LiAl2B6 (space group P6/mmm) | PBE | K$_{0}$ 174 GPa
MoSe2, doped with 10^20 cm⁻³ Ta, grown at 1050 °C with anion share 0.3 | VASP (PBEsol) | log10 p (cm^-3) 20.00 | acceptor ionization energy 0.0840 eV | log10 concentration at the solubility limit (at./cm³) 21.15 | supersaturation Δμ -0.696 eV
rhombohedral BeZnSe$_{2}$ (space group R3m), biaxial ε$_{∥}$ = +0.5%, (0001) plane | r2SCAN | harmonic average of the effective mass of holes over crystal directions 0.365 m_0 | energy difference ΔE with respect to the unstrained lattice 0.400 meV atom⁻¹ | half-trace of the in-plane stress tensor (compression negative) 0.754 GPa
ferroelectric lithium tantalate (space group R3c) | PBE | calculated band-gap energy 3.8 eV [lab value: band gap 4.7 eV]
monoclinic CoNi$_{2}$Cu (space group C2/m), biaxial ε$_{∥}$ = -2%, (001) plane | PBEsol | longest Ni–neighbour distance in the first coordination sphere 2.534 Å | perpendicular strain ε$_{⊥}$ along the (001) normal 2.045 %
rhombohedral ordered Cd$_{0.5}$Zn$_{0.5}$Se$_{0.5}$Te$_{0.5}$ (space group R3m), (11$\bar{2}$0) surface, 6.4 Å thick film | WC | calculated E$_{g}$^dir 1.512 eV
monoclinic BeWCl$_{5}$ (space group C2/m) | r2SCAN+U+rVV10 | calculated smallest direct gap 4.09 eV
SnO$_{2}$ (tin dioxide), 2D form | PBEsol | calculated E$_{g}$^dir 3.191 eV